* trigonal Ti<sub>2</sub>WO<sub>6</sub> (P-31m, #162): r2SCAN+U D<sub>calc</sub> 6.49 g/cm³, energy above the convex hull of competing phases 56 meV per atom